DFT results

Tl$_{2}$CrO$_{4}$ (thallous chromate) [Pnma, #62] by r2SCAN+rVV10 -> theoretical density 7.23 g/cm3, formation energy ΔE$_{cp}$ relative to the most competing phases -97 meV/atom, cohesive energy 4.39 eV per atom; vs lab value: density = 6.91 g/cm³